Simulation summary

At the GGA-PBE level, RbScNiN₂ (P4̄m2) shows a conventional cell volume of 94.28 Å³ and a number of formula units Z of 1.